We ran r2SCAN on tetragonal arsenic pentoxide and found that its high-frequency dielectric constant is 3.37, its ionic contribution to the dielectric constant is 5.59, its refractive index n is 1.83, its optical anisotropy Δn is 0.048, its reflectivity below the band gap is 0.087 and its electronic polarizability is 9.04 Å³ per formula unit.